Formula	Space group	Functional	Cell volume per atom [Å³ per atom]
hafnium indium carbide MAX phase	P6₃/mmc	revPBE+D3	17.2